formula & space group & method & remark & result \\
\hline
AcIS & R$\bar{3}$m & HSE & - & calculated minimum direct energy gap 4.23 eV; calculated band-gap energy (incl. SOC) 3.85 eV; calculated direct band gap with SOC 4.19 eV \\
F$_{4}$Xe & P2$_{1}$/c & HSE & - & calculated minimum direct energy gap 5.00 eV; calculated band-gap energy (incl. SOC) 4.69 eV; calculated direct band gap with SOC 4.92 eV \\
C$_{38}$H$_{20}$F$_{12}$N$_{4}$O$_{4}$Pd$_{2}$ & P$\bar{1}$ & r2SCAN+rVV10 & - & calculated minimum direct energy gap 0.63 eV \\
In$_{5}$KS$_{8}$ & C2/m & GW (G0W0@r2SCAN) & - & calculated minimum direct energy gap 2.60 eV; quasiparticle weight at the valence band maximum 0.75; Z(CBM) 0.80; calculated band-gap energy (incl. SOC) 2.52 eV; calculated direct band gap with SOC 2.60 eV \\
monoclinic RbLiCdCl4 & P21/m & HSE & - & calculated minimum direct energy gap 5.00 eV; calculated band-gap energy (incl. SOC) 4.99 eV \\
Ba2TmRuO6 & Fm-3m & HSE & 4f levels left out & calculated minimum direct energy gap 2.34 eV \\
AgAuK$_{2}$O$_{4}$ & Amm2 & HSE & - & calculated minimum direct energy gap 2.75 eV; calculated band-gap energy (incl. SOC) 2.25 eV; calculated direct band gap with SOC 2.61 eV \\
BaH$_{2}$S$_{2}$ & P$\bar{3}$m1 & HSE & - & calculated minimum direct energy gap 4.66 eV \\
Ca$_{2}$CdS$_{4}$Sr & Cmmm & HSE & - & calculated minimum direct energy gap 3.50 eV; calculated band-gap energy (incl. SOC) 3.44 eV \\
FSiSr & R$\bar{3}$m & HSE & - & calculated minimum direct energy gap 1.73 eV; calculated band-gap energy (incl. SOC) 0.83 eV \\
Ca$_{2}$O$_{6}$OsSc & P2$_{1}$/c & HSE & - & calculated minimum direct energy gap 2.38 eV \\
Br$_{8}$Na$_{6}$V & Fm$\bar{3}$m & HSE & - & calculated minimum direct energy gap 4.19 eV \\
F$_{6}$Mg$_{2}$Pb & P4/mmm & HSE & - & calculated minimum direct energy gap 6.74 eV; calculated band-gap energy (incl. SOC) 6.12 eV \\
monoclinic Tl3PrY2Te6 & C2/m & r2SCAN+rVV10 & 4f levels left out & calculated minimum direct energy gap 1.45 eV; calculated band-gap energy (incl. SOC) 0.64 eV; calculated direct band gap with SOC 1.25 eV \\
Sr-åkermanite (MgO$_{7}$Si$_{2}$Sr$_{2}$) & - & HSE & - & calculated minimum direct energy gap 6.62 eV \\
C$_{8}$H$_{12}$CaN$_{2}$O$_{8}$ & P2$_{1}$/c & HSE & - & calculated minimum direct energy gap 6.07 eV; calculated band-gap energy (incl. SOC) 5.81 eV \\
Al$_{4}$B$_{2}$O$_{16}$TaV$_{3}$ & P2/m & HSE & - & calculated minimum direct energy gap 2.82 eV; calculated density 4.98 g/cm³; formation energy with respect to competing phases 60 meV/atom \\
O$_{13}$Sr$_{5}$V$_{3}$ & P6$_{3}$/m & r2SCANh & - & calculated minimum direct energy gap 3.18 eV; calculated density 4.09 g/cm³; formation energy with respect to competing phases 14 meV/atom \\
Al$_{2}$CTe & I$\bar{4}$2d & HSE & - & calculated minimum direct energy gap 1.40 eV; calculated band-gap energy (incl. SOC) 1.27 eV \\
melilite-type Be$_{2}$F$_{7}$LiNa$_{2}$ & - & GW (G0W0@r2SCAN) & - & calculated minimum direct energy gap 13.03 eV; quasiparticle weight at the valence band maximum 0.84; Z(CBM) 0.91 \\
Ag2HfF6 & P21/c & HSE & - & calculated minimum direct energy gap 4.45 eV; calculated band-gap energy (incl. SOC) 4.32 eV; calculated direct band gap with SOC 4.36 eV \\
NaRuO3 & Pnma & HSE & - & calculated minimum direct energy gap 1.44 eV; calculated density 5.41 g/cm³; formation energy with respect to competing phases 61 meV/atom \\
Rb2Rh(NO3)5·H2O & P-1 & HSE & - & calculated minimum direct energy gap 4.64 eV; calculated band-gap energy (incl. SOC) 4.63 eV \\
Ac$_{2}$NdO$_{6}$Rb$_{3}$ & C2/m & r²SCAN & 4f levels left out & calculated minimum direct energy gap 3.74 eV \\